Simulation summary

| Crystal | Symmetry | Functional | Remark | Energy of mixing from ZnS and ZnTe in the P63mc structure [meV/atom] |
|---|---|---|---|---|
| Zn2TeS | Pmc21, no. 26 | HSE06 | doubtful: it includes the strain energy of another functional's geometry | 46.02 |